First-principles data

crystal & space group & system & theory & remark & result \\
\hline
CeZn2 & No. 74 & - & r2SCAN & - & 450 nm reflectance 53 %; 550 nm reflectance 59 %; 633 nm reflectance 62 %; 650 nm reflectance 62 % \\
LaMg2Pd2 & No. 139 & - & r2SCAN & - & 450 nm reflectance 46 %; 550 nm reflectance 51 %; 633 nm reflectance 67 %; 650 nm reflectance 67 % \\
ScMgIr4 & No. 216 & - & r2SCAN & - & elastic stiffness constant C11 299 GPa; elastic stiffness constant C12 186 GPa; elastic stiffness constant C44 112 GPa \\
GeAs2O7 & No. 34 & - & r²SCAN+rVV10 & - & rigidity modulus 49 GPa; E 123 GPa \\
Rb2Li2SiO4 & No. 2 & - & r2SCAN & - & rigidity modulus 26.1 GPa; E 67.1 GPa; Poisson's ratio 0.28; ρ 3.60 g/cm³; bulk modulus 50.1 GPa; universal anisotropy index A^U 1.3 \\
CaRhPdSn2 & P4/nmm & - & r2SCAN & metallic, and in good metals electrons carry most of the heat & B/G 3.13; longitudinal acoustic velocity 4.25 km/s; shear wave velocity 2.01 km/s; mean acoustic wave velocity 2.26 km/s; TD 242 K; κ_min 0.59 W/m·K \\
CaYTi2O6 & Pc & - & r²SCAN+U & - & ⟨V_Bader⟩(Ca) 11.3 Å³; ⟨V_Bader⟩(Y) 12.2 Å³; ⟨V_Bader⟩(Ti) 7.2 Å³; ⟨V_Bader⟩(O) 12.7 Å³ \\
Hf6RuTe2 & No. 189 & - & r2SCAN & - & heat of formation -0.51 eV per atom \\
Sc3PtRh2Ga3 & No. 189 & - & PET-OMAD-S (machine-learned potential) & - & heat of formation -0.93 eV per atom \\
C14H18O3 & No. 1 & - & r²SCAN+rVV10 & - & B/G 1.86; longitudinal acoustic velocity 3.72 km/s; shear wave velocity 2.08 km/s; mean acoustic wave velocity 2.32 km/s; TD 340 K; κ_min 1.1 W/m·K \\
C20H18Cl4N8Pd2 & No. 2 & - & r²SCAN+rVV10 & - & Pd 4d PDOS per atom integrated over occupied states 8.7; occupied Pd 4d band centre relative to the VBM -1.62 eV; C 2p PDOS per atom integrated over occupied states 2.8; occupied C 2p band centre relative to the VBM -5.15 eV; N 2p PDOS per atom integrated over occupied states 3.1; occupied N 2p band centre relative to the VBM -5.71 eV \\
4H-silicon carbide & No. 186 & Ru_{i} & r²SCAN with HSE06 band edges & - & zero-phonon energy for hole capture at a centre of charge +1 2.20 eV; Franck–Condon shift for hole capture at charge +1 0.27 eV; avg. phonon energy (h⁺ capture at q = +1) 93 meV; lower bound on the electron–phonon coupling strength (Huang–Rhys S) for hole capture at defect charge +1 3.0; classical barrier height Eb for nonradiative h⁺ capture at q = +1 3.38 eV; peak photon energy emitted if hole capture by the +1 charge state is radiative 1.92 eV \\
P6/mmm Li3N(11-20) on Pnnm RuSb2(010) & - & - & r²SCAN+rVV10 & - & work of separation W_sep 1.19 J/m2; d_min (film–substrate) 2.09 angstrom; dipole potential step across the interface -3.34 eV \\
TiNbFe2Ru2Sn2 & No. 115 & - & r2SCAN & - & rigidity modulus 69 GPa; E 183 GPa \\
Ba3Sc2Cr2As2O5 & No. 139 & (100) biaxial strain, ε = -1% & PBEsol+DMFT & - & long-time d-shell moment in the paramagnet (maximum over sites) 3.791 μB; largest unscreened (instantaneous) d-shell local moment 3.997 μB \\
Ni3AuSb8 & No. 148 & - & r2SCAN & - & elastic stiffness constant C11 157 GPa; elastic stiffness constant C12 55.2 GPa; elastic stiffness constant C13 66.3 GPa; elastic stiffness constant C33 148 GPa; elastic stiffness constant C44 61.4 GPa; elastic stiffness constant C14 15.1 GPa \\